## sodalite-type tetracalcium trialuminate
DFT-r2SCAN results
slope of the CB edge energy vs. temperature at T = 300 K in a fixed cell: -0.31 meV/K
CBM ZPR (fixed lattice): -185 meV
CB edge energy shift ΔE_c at 300 K excluding lattice expansion: -236 meV

## half-Heusler TiPtSn (F-43m)
DFT-r2SCAN results
valence band edge slope dE_v/dT at 300 K with fixed lattice parameters: 0.09 meV/K
ZPR_v at fixed lattice constants: 17 meV
VBM renormalization at 300 K without thermal expansion: 34 meV

## skutterudite iridium triantimonide
DFT-r2SCAN results
slope of the CB edge energy vs. temperature at T = 300 K in a fixed cell: -0.08 meV/K
CBM ZPR (fixed lattice): -11 meV
CB edge energy shift ΔE_c at 300 K excluding lattice expansion: -28 meV

## 3R delafossite YCuO2
DFT-r2SCAN results
valence band edge slope dE_v/dT at 300 K with fixed lattice parameters: 0.22 meV/K
ZPR_v at fixed lattice constants: 170 meV
VBM renormalization at 300 K without thermal expansion: 214 meV

## AgCuCdSiTe4 (I-4)
DFT-r2SCAN results
slope of the CB edge energy vs. temperature at T = 300 K in a fixed cell: -0.14 meV/K
CBM ZPR (fixed lattice): -16 meV
CB edge energy shift ΔE_c at 300 K excluding lattice expansion: -48 meV